## LiZnP3O9 (P2_12_12_1, orthorhombic)
r²SCAN results
ΔE_hull: 0.0 meV atom⁻¹
cohesive energy: 5.08 eV per atom
density: 3.34 g/cm3

## CrTiO3 (P1, triclinic)
r²SCAN+U results
per-atom electron population of the occupied Cr(3d) states: 4.1
mean energy of the filled chromium 3d states measured from the valence band edge: -3.77 eV
per-atom electron population of the occupied Ti(3d) states: 2.1
mean energy of the filled titanium 3d states measured from the valence band edge: -3.45 eV
per-atom electron population of the occupied O(2p) states: 5.0
mean energy of the filled oxygen 2p states measured from the valence band edge: -5.20 eV

## L1₁-ordered PtCu
r²SCAN results
Pt root mean square displacement (1D RMSD) at 0 K: 0.028 Å
Cu root mean square displacement (1D RMSD) at 0 K: 0.044 Å

## BaGeSiS4 (P2_1/m, monoclinic), Ge-site vacancy
HSE results
(2+/0) transition level above the valence band: 0.78 eV
(2+/0) transition level below the conduction band: 2.62 eV
(0/2-) transition level above the valence band: 1.36 eV
(0/2-) transition level below the conduction band: 2.04 eV

## Co2FeAl (110) on top of CaCrO4 (101)
r²SCAN+rVV10 with HSE06 band edges results
remark: this method failed a lab check: a barrier's change between two metals on one substrate
n-type SBH: 0.26 eV
p-type SBH: 3.30 eV

## MgZn2Mn3O8 (P1, triclinic)
r²SCAN+U results
Vzz(Mg): 1.36 ×10²¹ V/m²
Mg quadrupolar asymmetry parameter ηQ: 0.55
magnitude of the Mg quadrupole coupling constant: 6.53 MHz
highest ν_NQR(Mg): 1.86 MHz

## EuHCl (europium hydride chloride) (P4/nmm, tetragonal)
r²SCAN results
Eu-projected mean phonon frequency: 91 cm^-1
H-projected mean phonon frequency: 889 cm^-1
Cl-projected mean phonon frequency: 158 cm^-1

## wurtzstannite copper cadmium germanium sulfide, valence-band holes
HSE06+SOC results
S (600 K, doping 1e+18 cm⁻³): 650 μV/K
S (600 K, doping 1e+19 cm⁻³): 453 μV/K
S (600 K, doping 1e+20 cm⁻³): 267 μV/K
S (600 K, doping 1e+21 cm⁻³): 118 μV/K

## Y3MoO6 (R-3, rhombohedral)
r²SCAN+U results
density: 5.35 g/cm3
signed distance to the hull of all other phases (positive above): -6 meV atom⁻¹

## ZrRuFeSn (F-43m), +0.8% uniaxial strain along [110]
MACE-MPA-0 (machine-learned potential) results
volume: 16.3 Å3/atom

## C2H12Ga2N2 (P2_1/c, monoclinic), under 8 GPa
DFT-LDA results
average electron effective mass: 1.25 m_0

## K2AgSb (Cmcm, orthorhombic)
r²SCAN+rVV10 results
largest component of the Pockels tensor: 0.00 pm/V
(n³r)_max: 0.00 pm/V
maximum electro-optic figure of merit n³r/ε (ε along the field): 0.00 pm/V